Calculated properties

Compound & Space group & Functional & Result \\
\hline
Li$_4$Ca$_5$Pt$_4$ & I4/m & r²SCAN & mean Bader charge (Li) 0.85 e; mean Bader charge (Ca) 1.28 e; mean Bader charge (Pt) -2.43 e \\
Hf$_3$AuC & Cmcm & r²SCAN & elastic constant (C11) 306 GPa; elastic constant (C12) 116 GPa; elastic constant (C13) 99.4 GPa; elastic constant (C22) 236 GPa; elastic constant (C23) 116 GPa; elastic constant (C33) 325 GPa \\